Simulation summary

| crystal | symmetry | case | method | remark | result |
|---|---|---|---|---|---|
| Sc7Sn3 | Immm | - | r2SCAN | metallic, and in good metals electrons carry most of the heat | bulk-to-shear modulus ratio 1.98; longitudinal acoustic velocity 5.00 km s⁻¹; shear sound velocity 2.75 km s⁻¹; average speed of sound 3.06 km s⁻¹; T_D 321 K; theoretical minimum κ_L 0.72 W/(m·K) |
| CaCl2-type PtO2 | - | neutral interstitial H (H(i)), O-rich limit, 24-atom supercell | revTPSS | doubtful: it includes the strain energy of another functional's geometry | ΔE_f 0.2 eV |
| Sc2SbSe(001) surface | Pmmn | Se-terminated, with 2 Sc beneath | r2SCAN | - | displacement of surface selenium atoms away from the middle of the slab -0.11 Å |
| CaIn2As2 | P6_3/mmc | - | r2SCAN+rVV10 | - | average volume per atom 26 Å3/atom |
| Au8GaAl2 | C2/m | - | r2SCAN | - | bandgap calculated with spin–orbit coupling (SOC) 0.00 eV |
| ErPtZn | Pnma | - | r2SCAN | - | imaginary part of the interband dielectric function at 3 eV 11; imaginary part of the interband dielectric function at 5 eV 6.0 |
| CuCoSe6 | P-1 | - | r2SCAN | - | average net Bader charge per Cu atom 0.51 e; average net Bader charge per Co atom 0.56 e; average net Bader charge per Se atom -0.18 e |
| Bi2CuMnO6 | C2 | - | r2SCAN+U and HSE06 | signs depend on the cell's orientation | piezoelectric matrix element e34 (stress-charge form) -0.96 C/m²; piezoelectric matrix element e36 (stress-charge form) -0.04 C/m² |
| Sr3CaO4 | Cmmm | - | HSE06+BSE | - | BSE refractive index at 589 nm 1.989 |
| KScTe2 | P6_3/mmc | - | PBEsol | - | E_form -1.2 eV atom⁻¹ |
| ZnSiO3 | R3c | - | HSE06 | - | computed band gap 5.8 eV |
| VCrIrPt | Pmmm | - | r2SCAN + spin-orbit coupling | - | spin contribution to the magnetization 0.31 T |
| MgNiF6 | R-3 | hole carriers | r2SCAN+U + spin-orbit coupling | The holes are so heavy that they may hop rather than move in bands, which the calculation assumes | Seebeck coefficient S at T = 600 K and doping concentration 1e+18 cm⁻³ 899 μV/K; Seebeck coefficient S at T = 600 K and doping concentration 1e+19 cm⁻³ 700 μV/K; Seebeck coefficient S at T = 600 K and doping concentration 1e+20 cm⁻³ 502 μV/K; Seebeck coefficient S at T = 600 K and doping concentration 1e+21 cm⁻³ 303 μV/K |
| Au5Ag2(001) surface | C2/c | d_slab = 14.9 Å | HISS | - | DOS near E_F (about ±0.2 eV) 0.209 states/eV per atom |
| CrRh9Ir2 | P4/mmm | - | r2SCAN | - | magnetic moment at the Cr site 2.69 Bohr magnetons; magnetic moment at the Ir site -0.09 Bohr magnetons |
| PrCuSe2 | P2_1/c | - | r2SCAN | - | electron band mass 0.36 m0 |
| Hf2V3Co | R-3m | -1% uniaxial deformation along [11-20] | PBEsol | - | lowest optical phonon frequency at Γ (imaginary shown as negative) 111.2 cm⁻¹ |
| GaAl2B2N5(010) surface | Imm2 | d_slab = 21.4 Å | GW (G₀W₀@r2SCAN) | - | computed band gap 3.5 eV |
| pyrophyllite dehydroxylate (Al2Si4O11) | - | hole carriers | HSE06 + spin-orbit coupling | The holes are so heavy that they may hop rather than move in bands, which the calculation assumes | Seebeck coefficient S at T = 300 K and doping concentration 1e+18 cm⁻³ 686 μV/K; Seebeck coefficient S at T = 300 K and doping concentration 1e+19 cm⁻³ 488 μV/K; Seebeck coefficient S at T = 300 K and doping concentration 1e+20 cm⁻³ 290 μV/K; Seebeck coefficient S at T = 300 K and doping concentration 1e+21 cm⁻³ 103 μV/K |
| cubic CdS(110) grown on cubic YPtSb(110) | - | - | r2SCAN+rVV10 | - | work of separation (WoS) 1.13 J/m²; smallest cross-interface atomic separation 2.56 Å; interfacial dipole energy 0.904 eV |
| Zr3As2 | Pnma | - | r2SCAN | - | shear modulus 67.1 GPa; Young modulus 172 GPa; Poisson's ratio (μ) 0.28; crystal density 6.96 g cm⁻³; bulk modulus B 133 GPa; universal anisotropic index 0.45 |
| Li2MgSiO4 | Pc | neutral O vacancy | r2SCAN | - | ΔM_tot per vacancy 0.00 Bohr magnetons |
| ScNbCo2Bi2 | Pmn2_1 | - | r2SCAN | - | nearest-neighbour Nb–Co distance 2.41 Å; nearest-neighbour Co–Bi distance 2.58 Å; nearest-neighbour Sc–Co distance 2.67 Å |
| Ba4BiS2 | Cmcm | - | r2SCAN+rVV10 | - | plasma frequency ω_p 0.33 eV; Fermi velocity v_F (rms) 1.66 ×10⁵ m/s; resistivity–mean free path product (ρλ) 871 ×10⁻¹⁶ Ω m²; smallest principal plasma frequency 0.29 eV; maximum plasma frequency 0.40 eV; ρ_0λ along the best axis 726 ×10⁻¹⁶ Ω m² |
| LaAsS | I4/mmm | - | r2SCAN | - | E_form -1.9 eV atom⁻¹ |
| CrTaO4 | P-421m | - | r2SCAN | - | crystal density 7.57 g cm⁻³; decomposition energy (negative if stable) -23 meV/atom; cohesion energy 6.64 eV atom⁻¹ |
| BaLa2HfO6 | R3 | - | r2SCAN0 | - | computed band gap 6.4 eV |
| La4Pd5Pt2 | P2/m | - | r2SCAN | - | single-crystal elastic constant C44 27.0 GPa; single-crystal elastic constant C55 24.1 GPa; single-crystal elastic constant C66 22.3 GPa; single-crystal elastic constant C15 -2.6 GPa; single-crystal elastic constant C25 -0.5 GPa; single-crystal elastic constant C35 0.6 GPa |
| a-Si0.4Al0.31Ti0.19B0.1O1.795 | - | - | r2SCAN+rVV10 | a learned potential made the glass | volumetric mass density 2.72 g cm⁻³ |
| Sr2TeF2 | I4/mmm | self-trapped hole | r2SCAN | - | polaron stabilization energy 0.11 eV; energy level above the valence band maximum 0.92 eV; lattice distortion energy 0.81 eV |
| La5Ga2Bi | I4/mcm | - | r2SCAN+rVV10 | - | crystal density 6.93 g cm⁻³; decomposition energy (negative if stable) 10 meV/atom; cohesion energy 4.43 eV atom⁻¹; total DOS at the Fermi energy 0.72 per eV per atom |
| Rb2PaTe3O12 | R-3m | - | r2SCAN | - | V_zz at the Rb nucleus -0.52 ×10²¹ V/m²; η of the EFG at Rb 0.00; size of the Rb NMR quadrupolar coupling C_Q 1.68 MHz; highest Rb NQR frequency 0.840 MHz; V_zz at the Te nucleus -10.5 ×10²¹ V/m²; η of the EFG at Te 0.54 |